Calculated properties

Hg-1212 (HgCu2CaBa2O6); r2SCAN+U; unsigned quadrupole coupling constant (QCC) of Ca 1.10 MHz; highest Ca NQR frequency 0.236 MHz; electric field gradient Vzz at Cu -3.96 ×10²¹ V/m²; electric field gradient asymmetry η at the copper nucleus 0.00; unsigned quadrupole coupling constant (QCC) of Cu 21.1 MHz; highest Cu NQR frequency 10.5 MHz
trigonal Mg2CaP2 [P-3m1, no. 164]; r²SCAN; shortest Mg–P distance 2.56 Å; shortest Ca–P distance 3.01 Å
Fm-3m ScSb(100) on Fm-3m CaO(100); r2SCAN+rVV10; shortest interatomic distance across the interface 1.98 Å; interface dipole Δ 2.39 eV
monoclinic HfNa2SeS2 [C2/m, no. 12]; r2SCAN shifted to the HSE06 gap; n(0) 2.38; electronic dielectric constant 5.64; optical constant n at 589 nm 2.55; double refraction at long wavelengths 0.132; birefringence at 589 nm 0.187; Abbe number Vd 9.4
orthorhombic N6H15Ta2Cl7 [Cmcm, no. 63]; r2SCAN+rVV10; per-atom electron population of the occupied Ta(5d) states 2.6; occupied Ta 5d band centre relative to the VBM -3.44 eV; per-atom electron population of the occupied N(2p) states 4.2; occupied N 2p band centre relative to the VBM -5.67 eV; per-atom electron population of the occupied H(1s) states 0.4; occupied H 1s band centre relative to the VBM -7.76 eV
monoclinic Ta2Se3 [P21/m, no. 11], (110) face, thickness t = 11.9 Å; r²SCAN; surface ionisation energy 3.50 eV
monoclinic Ca3K2Si3O10 [C2/c, no. 15]; r²SCAN; formation energy per atom -3.06 eV per atom
cubic UN; revPBE; spin moment per U atom 1.13 μ_B [expt.: ordered moment = 0.75 μB (for U)]
tetragonal ScAgBa2O4 [P4/mmm, no. 123]; TASK; computed smallest vertical gap minus fundamental gap at the TASK level 0.14 eV
orthorhombic Mg2SrO3 [Immm, no. 71], point defect Al_i; the study of a defect (r2SCAN, against HSE06's band edges); formation energy of the defect with the Fermi level at mid-gap, under growth conditions that favour it 2.99 eV; interstitial formation energy at mid-gap (elemental reference) 2.69 eV
tetragonal AlB2 [I41/amd, no. 141]; r2SCAN, with independent particles; extinction coefficient k of the film at 193 nm 2.76; optical constant n of the film at a wavelength of 193 nm 2.55; thickness for OD 3 at 193 nm 37 nm
hexagonal CaBaAs2 [P-6m2, no. 187], +2% uniaxial deformation along [1-100], cell otherwise fixed; HSEsol+SOC; computed minimum vertical band gap 1.088 eV; ΔE vs. the undeformed cell 3.007 meV/atom; uniaxial stress σ (positive in tension) 1.554 GPa